{"formula": "Cu7Zn4Ge", "sg": "P-1", "xc": "r2SCAN", "unit cell volume (12 atoms) [Å³]": 149.2}